CuGa$_{2}$Ir$_{4}$Mn [P4/mmm, No. 123] by r²SCAN with spin–orbit coupling → μ$_{orb}$ of Mn (spins ∥ c) 0.068 μ_B
Y12Co6Cu [Im-3] by r²SCAN with spin–orbit coupling → yttrium orbital moment m$_{orb}$ for S ∥ a -0.003 μ_B, cobalt orbital moment m$_{orb}$ for S ∥ a 0.040 μ_B, copper orbital moment m$_{orb}$ for S ∥ a -0.007 μ_B
Au2MnSn [P4/mmm] by r²SCAN with spin–orbit coupling → μ$_{orb}$ of Au (spins ∥ c) 0.017 μ_B, gold orbital moment m$_{orb}$ for S ∥ a 0.016 μ_B
PtRhV$_{2}$ [P4/mmm, No. 123] by r²SCAN with spin–orbit coupling → μ$_{orb}$ of V (spins ∥ c) -0.003 μ_B, vanadium orbital moment m$_{orb}$ for S ∥ a -0.001 μ_B
AgCo$_{6}$La$_{12}$ [Im$\bar{3}$, No. 204] by r²SCAN with spin–orbit coupling → μ$_{orb}$ of La (spins ∥ c) -0.003 μ_B, μ$_{orb}$ of Co (spins ∥ c) 0.038 μ_B, lanthanum orbital moment m$_{orb}$ for S ∥ a -0.002 μ_B, cobalt orbital moment m$_{orb}$ for S ∥ a 0.039 μ_B
CoCrV$_{6}$ [Pm$\bar{3}$, No. 200] by r²SCAN with spin–orbit coupling → chromium orbital moment m$_{orb}$ for S ∥ a -0.014 μ_B
Ca2MnIr4Si3 [P-4m2] by r²SCAN with spin–orbit coupling → μ$_{orb}$ of Mn (spins ∥ c) 0.028 μ_B
MnScZr$_{2}$ [I4/mmm, No. 139] by r²SCAN with spin–orbit coupling → μ$_{orb}$ of Sc (spins ∥ c) -0.002 μ_B